First-principles data

r²SCAN+rVV10 gives C2/m CoGe(110) on R-3m Ge4As2Te7(0001) a shortest distance across the interface of 2.36 Å and a potential step due to the interface dipole of 0.26 eV.